Calculations on C12H8Br2N4Ni (Pnnm) with r2SCAN+rVV10 yield a theoretical Eg (direct) of 2.12 eV.
With HSE06, we obtain for a S dopant on an O site in amorphous yttrium-oxygen (40 at.% Y and 60 at.% O) (mean over sites) (remark: this method failed its lab check; a learned potential made the glass) an effective Hubbard U in charge state +1 of -1.46 eV.